DFT results

tetragonal scheelite BiVO<sub>4</sub> by PBE+U => volume of the conventional unit cell (24 atoms) 314.9 Å³
Sr<sub>2</sub>MgZn (#160) by DFT (LDA) (remark: doubtful: it relaxed to a cell whose proportions differ from the given one's by over 8%) => volume of the conventional unit cell (hexagonal axes) 415.6 Å³, number of formula units Z 3
Ca3UO6 (R-3) by DFT (r2SCAN) => volume of the conventional unit cell (hexagonal axes) 913.8 Å³, number of formula units Z 6
Ba4RhAsBrCl (P2/m) by PET-MAD-S 1.6 (machine-learned potential) => volume of the conventional unit cell 285.4 Å³, number of formula units Z 1
ordered NiGe<sub>0.125</sub>Si<sub>0.875</sub> (#8) by DFT (r2SCAN) => volume of the conventional unit cell (32 atoms) 386.3 Å³
TaCu (#129) by PET-MAD-S 1.6 (machine-learned potential) => volume of the conventional unit cell 60.04 Å³, number of formula units Z 2
MnCoNi<sub>2</sub> (#216) by SevenNet-l3i5 (machine-learned potential) => volume of the conventional unit cell (16 atoms) 176.1 Å³, volume per atom 11.01 Å³
In3HfRh8 (P3m1) by hybrid DFT (HSE06) => volume of the conventional unit cell (12 atoms) 193.4 Å³, volume per atom 16.12 Å³